First-principles data

Formula & Space group & Method & Ti 3d partial density of states at the Fermi level per eV per Ti atom & W 5d partial density of states at the Fermi level per eV per W atom & Si 3p partial density of states at the Fermi level per eV per Si atom \\
\hline
TiW2Si6 (titanium tungsten silicide) & C222, No. 21 & r²SCAN & 1.07 & 0.54 & 0.082 \\